Computed values

Crystal; Space group; Theory; Result
Mg5 Se5 Sr1 Te1; P1; r2SCAN; conventional cell volume (12 atoms) 278.2 Å³
hafnium tin oxide (HfSnO₄); Cmmm; PET-OMat-S (machine-learned potential); "unit cell volume 152.2 Å³; number of formula units Z 2"
cesium lithium plutonium bromide (CsLiPuBr₆); P3̄1c; r2SCAN+U; "cell volume V 722.9 Å³; number of formula units Z 2; volume per atom 40.16 Å³"
CuFeO(AsO4); C2/c; r2SCAN+U; "unit cell volume 368.3 Å³; number of formula units Z 4"